With r2SCAN meta-GGA, we obtain for AlTa (Pm-3m) a density of states within about 0.2 eV of the Fermi level of 0.888 states/eV per atom. Calculations on the (101) face of NiPd5 (P4/mmm) (d_slab = 5.3 Å) with r2SCAN meta-GGA yield a density of states within about 0.2 eV of the Fermi level of 1.149 states/eV per atom, a spin polarisation near the Fermi level of -65.59 % and a largest spin moment on one atom of 1.141 μB. With AM05, we obtain for Cu2SnTe3 (Imm2) ((010)-plane biaxial strain: +3%) a density of states within about 0.2 eV of the Fermi level of 0.179 states/eV per atom. With vdW-DF3-opt1, we obtain for the (010) face of AgRh2Zn3 (Cmmm) (d_slab = 6.3 Å) a density of states within about 0.2 eV of the Fermi level of 0.352 states/eV per atom. With optB88-vdW, we obtain for CuGaNiRh (F-43m) a density of states within about 0.2 eV of the Fermi level of 0.332 states/eV per atom and a mean Fermi velocity of 5.257 10⁵ m/s. With MS-B86bl, we obtain for In3Sn (Pmmn) (remark: doubtful) a density of states within about 0.2 eV of the Fermi level of 0.453 states/eV per atom. With r2SCAN meta-GGA, we obtain for NbCoGe (P4/nmm) a density of states within about 0.2 eV of the Fermi level of 0.397 states/eV per atom. Calculations on T′-La2CuO4 (I4/mmm) (+1.2% shear strain between [100] and [001]) with SCAN yield a density of states within about 0.2 eV of the Fermi level of 0.106 states/eV per atom.